HISS predicts that Ge3Sn3C2 (space group Pmm2) has a mean density of states in a window of roughly ±0.2 eV centred on E_F of 0.154 states/eV per atom.
DFT-HSE06 predicts that Va_Ga in Cu3Ga3Te4Se2 (space group C2) (4c site (0.21, 0.99, 0.47)) (remark: further charges may be stable) has an ε(-/2-) − E_v of 0.46 eV, an E_c − ε(-/2-) of 0.85 eV, an ε(2-/3-) − E_v of 0.74 eV and an E_c − ε(2-/3-) of 0.57 eV.
DFT-r2SCAN gives ScCuAu4Al2 (space group R-3m) a total DOS at the Fermi energy calculated with SOC of 0.37 per eV per atom.
DFT-HSE06 predicts that Co2ScSnO6 (space group R3) has a computed direct band gap of 3.95 eV and a computed E_gap with SO coupling of 3.76 eV.